Within r2SCAN+rVV10, ThBi (space group Fm$\bar{3}$m, No. 225) is found to have a unit cell volume (8 atoms) of 269.9 Å³ and a volume per atom of 33.74 Å³.
cubic mercuric fluoride was studied in r2SCAN+D3(BJ), where its unit cell volume equals 170.7 Å³ and its number of formula units Z equals 4.
Within r2SCAN, Nb$_6$AlTe (space group Pm$\bar{3}$, No. 200) is found to have a unit cell volume (Z = 1) of 143.0 Å³.
Within r2SCAN, CaRu$_2$GeSi (space group I4mm, No. 107) is found to have a unit cell volume (Z = 2) of 174.2 Å³ and a volume per atom of 17.42 Å³.
Within PBEsol, Pd$_5$Co$_2$SiGe$_3$ (space group P3m1, No. 156) is found to have a unit cell volume of 157.6 Å³, a number of formula units Z of 1 and a volume per atom of 14.33 Å³.
RbZn$_2$MnCl$_8$ (space group P$\bar{1}$, No. 2) was studied in r2SCAN+U+rVV10, where its unit cell volume (Z = 1) equals 292.1 Å³.
Within PBEsol, TlAlPAs (space group P3m1) is found to have a unit cell volume (8 atoms) of 198.8 Å³.
Within PET-OMat-S (machine-learned potential), InBNP (space group P3m1, No. 156) is found to have a unit cell volume of 56.47 Å³ and a number of formula units Z of 1.